Simulation summary

According to PBEsol, InNaBr₄ (I4̄, tetragonal) has a volume of the unit cell of 460.8 Å³ and a number of formula units Z of 2. At the r2SCAN level, SnAg₄La₅ (P4/mmm, tetragonal) shows a unit-cell volume (10 atoms) of 283.3 Å³ and a volume per atom of 28.33 Å³. At the r2SCAN level, Nb₇Si₂N₁₀ (P6₃/mmc, hexagonal) shows a unit-cell volume (38 atoms) of 411.2 Å³. According to r2SCAN, GaZnBa (P6₃/mmc, hexagonal) has a conventional cell volume (Z = 2) of 172.1 Å³ and a volume per atom of 28.68 Å³. According to r2SCAN+rVV10, orthorhombic SnZnN₂ (Pna2₁, orthorhombic) has a conventional cell volume (16 atoms) of 213.6 Å³ and a volume per atom of 13.35 Å³. At the r2SCAN level, Ca2ScSbO6 (Fm-3m) shows a unit cell volume of 508.8 Å³ and a number of atoms in the cell of 40. According to EAM (force field), Pd₃Pt (Cmmm, orthorhombic) has a volume of the unit cell of 116.9 Å³ and a number of formula units Z of 2. According to r2SCAN+rVV10, Te₃Cl₂ (P2₁/c, monoclinic) has a conventional cell volume of 617.2 Å³ and a number of formula units Z of 4. According to r2SCAN+rVV10, La4Ru2Cl (R-3m) has a unit cell volume (hexagonal axes, Z = 3) of 613.4 Å³. At the PBEsol level, HgSr₂O₃ (I4/mmm, tetragonal) shows a unit cell volume of 192.2 Å³ and a number of atoms in the cell of 12. According to PBEsol, InCuAg₂ (P4/mmm, tetragonal) has a unit-cell volume (4 atoms) of 65.73 Å³ and a volume per atom of 16.43 Å³. At the r2SCAN level, ScLiF₄ (R3̄m, rhombohedral) shows a unit cell volume (hexagonal axes) of 198.1 Å³, a number of formula units Z of 3 and a volume per atom of 11.00 Å³. According to LDA, VCr3Si4 (R3) has a cell volume (hexagonal axes, 24 atoms) of 283.3 Å³. According to PET-OMat-S (machine-learned potential), Ni₄GeSi₃ (P2₁, monoclinic) (remark: doubtful: it relaxed to a cell whose proportions differ from the given one's by over 8%) has a unit cell volume of 199.9 Å³ and a number of formula units Z of 2. At the r2SCAN level, W₄Nb (C2/m, monoclinic) shows a volume of the unit cell (10 atoms) of 162.4 Å³ and a volume per atom of 16.24 Å³. According to PBEsol, ordered In₀.₅Ga₀.₅P (P3m1, trigonal) has a volume of the unit cell of 90.73 Å³ and a number of atoms in the cell of 4. According to r2SCAN+D3(BJ), C₂H₆Cl₅SeTa (Cmc2₁, orthorhombic) has a cell volume (60 atoms) of 1032 Å³. At the r2SCAN+D3 level, Cr3B4 (Immm) shows a unit cell volume of 111.2 Å³ and a number of atoms in the cell of 14. According to r2SCAN+rVV10, NaFe2O3 (P-3m1) has a volume of the unit cell (6 atoms) of 61.38 Å³ and a volume per atom of 10.23 Å³. According to r2SCAN, Pb₂Ag₃CuTe₆ (P1, triclinic) has a cell volume of 400.3 Å³ and a number of atoms in the cell of 12. At the r2SCAN level, Ga₃Pd₂Mg₃ (Cmcm, orthorhombic) shows a volume of the conventional unit cell of 568.3 Å³ and a number of atoms in the cell of 32. At the PET-OMat-S (machine-learned potential) level, Ru₃AgYb₂Si₄ (C222, orthorhombic) shows a cell volume V of 334.7 Å³ and a number of formula units Z of 2. At the HSE06 level, PbSnB₂O₆ (R3̄, rhombohedral) shows a volume of the unit cell (hexagonal axes) of 365.1 Å³ and a number of atoms in the cell of 30. At the r2SCAN+SOC level, Pt₄Ta₄SiGe₃ (Cm, monoclinic) shows a cell volume of 382.9 Å³ and a number of formula units Z of 2.